Calculated properties

| Compound | Space group | Case | Theory | Remark | Result |
|---|---|---|---|---|---|
| Cs5AgO2Te | P4/mmm | - | HSE06 hybrid DFT | - | computed least direct gap 2.29 eV; computed band gap with spin-orbit coupling 2.25 eV; computed least direct gap with spin-orbit coupling 2.27 eV |
| Sn4PbAs2 | P1 | - | DFT (PBEsol) | - | formation energy 0.01 eV per atom |
| TlNiInCl6 | P312 | - | r²SCAN+U+rVV10 shifted to the HSE06 gap | - | refractive index at long wavelengths 1.85; electronic permittivity 3.41; refractive index at 589 nm 1.89; birefringence at long wavelengths 0.012; birefringence at 589 nm 0.015; Abbe number 27 |
| BaScF5 | C2/c | - | r2SCAN meta-GGA | - | hole mass (at 22° from [101]) 8.0 m_e; hole mass (at 9° from [10−1]) 32 m_e |
| In7Zn2 | P-31m | on the lattice of In7Pb2 | r2SCAN meta-GGA | - | lowest optical phonon at the zone centre (negative if imaginary) -36.81 cm⁻¹ |
| Ba3CeFe2O8 | P-3m1 | - | r²SCAN+U | - | energy above hull 67 meV/atom; density 5.54 g/cm³ |
| ScCr2C2 | Fddd | - | r2SCAN meta-GGA | - | mean Bader charge (Sc) 1.62 e; mean Bader charge (Cr) 0.94 e; mean Bader charge (C) -1.75 e |
| MnIr4CuGa2 | P4/mmm | - | r2SCAN meta-GGA | - | field gradient Vzz (Mn) 0.12 ×10²¹ V/m²; quadrupole coupling size (Mn) 0.920 MHz; highest NQR line (Mn) 0.270 MHz; field gradient Vzz (Cu) 0.18 ×10²¹ V/m²; field gradient's asymmetry (Cu) 0.49 |
| barium metatantalate (BaTa2O6) | P-31m | - | r2SCAN meta-GGA | - | lowest optical phonon at the zone centre (negative if imaginary) 19.28 cm⁻¹; mean electronic relative permittivity 3.700; long-wavelength refractive index (mean over directions) 1.924; birefringence (extraordinary less ordinary index) -0.241 |
| SnO2 glass | - | Ag_i | HSE06 hybrid DFT | this method missed its lab check; a learned potential made the glass | standard deviation over sites of the vertical level above valence band (charge +1 to +2) 0.31 eV |
| InTi4Se8 | F-43m | - | r2SCAN meta-GGA | - | mean Bader basin volume (In) 20.7 Å³; mean Bader basin volume (Ti) 10.3 Å³; mean Bader basin volume (Se) 30.2 Å³ |
| tetragonal Hf3Ge(100) on tetragonal WO3(001) | - | - | r²SCAN+rVV10 | this method failed a lab check: work of separation | work of separation 3.77 J/m² |
| Ba2GeTe2Se2 | P21/m | F_Te, 2e site, x = 0.61, y = 0.25, z = 0.91, in the growth limit that most favours the defect | r²SCAN+rVV10 with HSE06 band edges | - | formation energy with Fermi level at valence band top (charge +1) 0.76 eV; formation energy with Fermi level at valence band top (charge 0) 1.48 eV; formation energy with Fermi level at valence band top (charge -1) 2.24 eV |
| Na3Bi2PuTe6 | C2/m | - | r²SCAN+rVV10 shifted to the HSE06 gap | - | computed onset above band gap 0.11 eV; onset of direct absorption at 10 per μm 3.06 eV; direct absorption at 589 nm 0.14 per μm; efficiency of an ideal solar cell 0.5 μm thick by direct absorption 15.4 % |
| C22H12N4 | P-1 | - | HSE06 hybrid DFT | - | computed band gap 1.09 eV |
| C12H6N4O2S2 | P21/c | - | r²SCAN+rVV10 | - | energy above hull 347 meV/atom; cohesive energy 5.26 eV/atom; density 1.74 g/cm³ |
| ScCr2VO6 | R3 | absolute temperature 300 K | r²SCAN+U | - | cubic forces at classical thermal displacements percent of harmonic 14; four phonon percent of heat carrying phonons scattering 2; tunnelling percent of conductivity 2 |
| wurtzite BeO | P63mc | S on O's site | r²SCAN with HSE06 band edges | further charges may be stable | transition level above valence band (+3/+2) 0.62 eV; transition level below conduction band (+3/+2) 8.95 eV; transition level above valence band (+2/+1) 1.38 eV; transition level below conduction band (+2/+1) 8.19 eV; transition level above valence band (+1/0) 1.79 eV; transition level below conduction band (+1/0) 7.79 eV |
| CoFeP4O12 | C2/c | - | r²SCAN+U | - | largest spin moment within a sphere 3.48 μB; best other order less best altermagnet -1.7 meV per magnetic atom |
| Mn3NiRh4 | Pmmm | - | r²SCAN+SOC | - | orbital moments (spins along b, Ni) 0.042 μB |
| K2Zn2O3 | C2/m | - | r2SCAN meta-GGA | - | energy above hull 6 meV/atom; cohesive energy 3.42 eV/atom; density 4.05 g/cm³ |
| chalcopyrite cadmium silicon diarsenide | I-42d | - | r2SCAN meta-GGA | - | share of the positive part of the expansion at 300 K that modes with a negative Grüneisen parameter cancel, by r2SCAN 10 %; mean linear thermal expansion at 300 K in the full quasi-harmonic approximation by r2SCAN 6.1 10⁻⁶/K |
| CdInPSe | R3m | P_Se, under the most favorable growth conditions for the defect | r²SCAN+rVV10 with HSE06 band edges | - | formation energy with Fermi level at valence band top (charge +1) 1.34 eV; formation energy with Fermi level at valence band top (charge 0) 1.25 eV; formation energy with Fermi level at valence band top (charge -1) 1.29 eV |
| Li2HfSe3 | C2/m | - | r²SCAN+SOC | - | valence split off energy 0.49 eV; valence spin splitting 0.00 meV; valence spin splitting coefficient α 0.00 eV Å; conduction spin splitting 0.00 meV; conduction spin splitting coefficient α 0.00 eV Å |
| TiZrNb2Si2 | I4mm | - | r2SCAN meta-GGA | - | density of states within about 0.2 eV of the Fermi level 0.478 states/eV per atom |
| In2AlGaSe4 | C2 | - | MACE-MPA-0 (machine-learned potential) | - | bulk modulus 16 GPa |
| ZnH2Se2O8 | P21/c | - | r2SCAN meta-GGA | - | electron effective mass 0.55 electron masses |
| Rb2CuAuBr6 | I4/mmm | - | r²SCAN+rVV10 | - | isochoric specific heat at 298 K 0.268 J/(g K) |
| Zn2SiGeSe6 | R3 | +1.5% uniaxial strain along [0001], other dimensions held | r²SCAN+D3(BJ) | - | energy relative to the unstrained cell 0.546 meV/atom; uniaxial stress, positive in tension 0.516 GPa |
| V3PdCu | I4mm | - | DFT (PBEsol) | - | formation energy -0.12 eV per atom |
| Nb2BN | Cmcm | - | r2SCAN meta-GGA | - | mean Bader basin volume (Nb) 12.1 Å³; mean Bader basin volume (B) 9.3 Å³; mean Bader basin volume (N) 10.6 Å³ |
| Rh4Si3As | Pm | - | r2SCAN meta-GGA | - | nearest neighbours (Rh–Si) 2.40 Å; nearest neighbours (Rh–As) 2.42 Å |